DFT results

| Crystal | Space group | Method | Result |
|---|---|---|---|
| K3Ca2HfO6 | C2/m | r2SCAN | saturation magnetisation μ_0M_s 0.063 T; spin polarization of the density of states at the Fermi level -100 % |
| rhombohedral manganese scandium selenide (MnSc3Se6) | R-3 | r2SCAN | saturation magnetisation μ_0M_s 0.19 T |
| orthorhombic Hf-Co-In compound Hf2Co2In | Immm | r2SCAN | saturation magnetisation μ_0M_s 0.21 T; spin polarization of the density of states at the Fermi level 41 % |
| orthorhombic barium fluoride (Ba2F5) | Ibam | r2SCAN | saturation magnetisation μ_0M_s 0.098 T; spin polarization of the density of states at the Fermi level -100 % |
| triclinic C3H7O8Yb | P-1 | r2SCAN+rVV10 | saturation magnetisation μ_0M_s 0.064 T |
| tetragonal Mn-Pt-Zn compound MnPt12Zn3 | P4/mmm | r2SCAN | saturation magnetisation μ_0M_s 0.21 T; spin polarization of the density of states at the Fermi level 4 % |